Calculated properties

| Compound | Symmetry | Method | Permittivity at 633 nm (ε1) | Permittivity at 633 nm (ε2) |
|---|---|---|---|---|
| Ca2PdZn2 | C2/c | DFT (r2SCAN) | -12 | 9.1 |
| AuSb3 | R-3m | r2SCAN+rVV10 | -40 | 19 |
| In2PdLa5 | No. 55 | DFT (r2SCAN) | -3.9 | 17 |
| Zn6CuCa | No. 123 | DFT (r2SCAN) | -22 | 9.6 |
| ZnRhLa | No. 62 | DFT (r2SCAN) | 3.4 | 22 |
| La3Ni2Ga7 | R-3m | DFT (r2SCAN) | 0.17 | 28 |
| Pt3RhTa4 | No. 12 | DFT (r2SCAN) | -0.29 | 34 |
| Pt6Ca2P | No. 12 | DFT (r2SCAN) | -7.3 | 19 |
| Sc6GeAs5 | No. 12 | DFT (r2SCAN) | 6.4 | 11 |
| Ir2RuTe6 | No. 12 | DFT (r2SCAN) | 19 | 19 |
| Sc4ZrCo5 | P4/mmm | DFT (r2SCAN) | 9.5 | 15 |
| Zn2Pd5ScCa2 | No. 127 | DFT (r2SCAN) | -5.5 | 10 |
| Al3PdHf2 | No. 194 | DFT (r2SCAN) | 2.0 | 20 |
| PtZr5 | No. 8 | DFT (r2SCAN) | -2.9 | 23 |
| AuRu2Y3 | No. 123 | DFT (r2SCAN) | -1.3 | 13 |
| Ga3U | No. 221 | DFT (r2SCAN) | 6.1 | 31 |
| RuMgP | No. 62 | DFT (r2SCAN) | 4.4 | 16 |
| PdYbH3 | No. 221 | DFT (r2SCAN) | 0.38 | 3.9 |
| Zr2Rh5Sb | Pbam | DFT (r2SCAN) | 11 | 30 |
| Zr4InC2Te | P-6m2 | DFT (r2SCAN) | 2.9 | 15 |
| Sn4In3MgSr2 | No. 115 | DFT (r2SCAN) | 9.1 | 28 |
| Cu4CaSrGe2 | No. 187 | DFT (r2SCAN) | -5.0 | 13 |
| RuNb3B7 | No. 63 | DFT (r2SCAN) | -9.1 | 28 |
| RhCrTi2 | No. 123 | DFT (r2SCAN) | 1.7 | 25 |